CaIrFeGe₂ in I4̄m2 was studied in DFT (PBEsol), where its cell volume (Z = 2) equals 169.3 Å³.
Within hybrid DFT (HSE06), lithium tetrafluoroaurate in C2/c is found to have a volume of the unit cell (Z = 4) of 447.8 Å³.
TiMo₅NiPt in Pmm2 was studied in DFT (r2SCAN), where its unit cell volume (Z = 1) equals 119.9 Å³ and its volume per atom equals 14.99 Å³.
In2GaAlAs4 in P-4m2 was studied in DFT (r2SCAN), where its unit cell volume (8 atoms) equals 204.0 Å³.
Within r2SCAN+rVV10, KSc₃O₅ in C2/m is found to have a cell volume (36 atoms) of 516.2 Å³.
SiGe in Cm was studied in PET-OMat-S (machine-learned potential), where its conventional cell volume equals 526.9 Å³ and its number of formula units Z equals 12.
Within r2SCAN+rVV10, RbKPdAs in Ama2 is found to have a volume of the conventional unit cell of 458.1 Å³ and a number of atoms in the cell of 16.
Fe₅Pd₂Pt₅ in C2/m was studied in DFT (r2SCAN), where its cell volume V equals 340.3 Å³ and its number of formula units Z equals 2.